[r²SCAN+rVV10 shifted to the HSE06 gap] Cs3Nb2AsSe11 in Cc: computed onset above band gap = 0.12 eV, onset of direct absorption at 10 per μm = 2.08 eV, efficiency of an ideal solar cell 0.5 μm thick by direct absorption = 20.1 %
[r2SCAN] rock-salt lithium chloride: mean phonon frequency (Li) = 240 cm-1, mean phonon frequency (Cl) = 150 cm-1
[r2SCAN] Y3Si5ON9 in Pbcm (remark: without LO-TO splitting): top optical phonon = 1196 cm-1
[r²SCAN+rVV10] Bi2TeSe2 in Immm, orthorhombic: gap slope with pressure = -193 meV/GPa, computed gap slope with log volume = 4.24 eV, computed least direct gap slope with log volume = 4.24 eV, hydrostatic bulk modulus = 22.0 GPa
[r2SCAN] Zr–O glass (33.3 at.% Zr and 66.7 at.% O), Ta_Zr, average over sites, Fermi level at the valence band maximum, elemental references bcc Ta and ω-phase Zr (remark: the same calculation in HSE06 failed its lab check; a learned potential made the glass): formation energy (charge +1) = -0.70 eV, formation energy (charge 0) = 2.86 eV, formation energy (charge -1) = 6.68 eV
[r²SCAN+rVV10] C19H15N3O3 in P-1, triclinic: volume = 9.3 Å³/atom
[r²SCAN with HSE06 band edges] strontium magnesium molybdate in I4/m, tetragonal, V_Mo, growth conditions giving the lowest defect formation energy (remark: further charges may be stable): formation energy with Fermi level in mid gap = 6.88 eV
[r²SCAN+rVV10] cubic PbSe(110)/cubic LaAlO3(110) junction: work of separation = 0.585 J/m², shortest distance across = 2.43 Å, interface dipole = -0.180 eV